Compound, Symmetry, Theory, Plasma frequency ωp [eV], rms electron group velocity at EF [×10⁵ m/s], ρ0 × λ [×10⁻¹⁶ Ω m²], Lowest free-carrier plasma energy [eV], Maximum Drude plasma frequency [eV], ρ × λ (best axis) [×10⁻¹⁶ Ω m²]
tetragonal Y2MgRh4Ga3, P-4m2, DFT (r2SCAN), 3.98, 4.91, 15.6, 3.53, 4.19, 13.9